Calculated properties

compound; theory; remark; result
a-Ge0.5S0.3Sb0.14Si0.06; r2SCAN+rVV10; "a learned potential made the glass; this method failed its lab check; its conductivities tend to be low"; "κAF at 100 K 0.194 W/(m K); κAF at 150 K 0.213 W/(m K); κAF at 200 K 0.221 W/(m K); κAF at 250 K 0.225 W/(m K); κAF at 400 K 0.230 W/(m K); κAF at 500 K 0.231 W/(m K)"
amorphous Ge13Se62Te25; r2SCAN+rVV10; "a learned potential made the glass; this method failed its lab check; its conductivities tend to be low"; κAF at 600 K 0.132 W/(m K)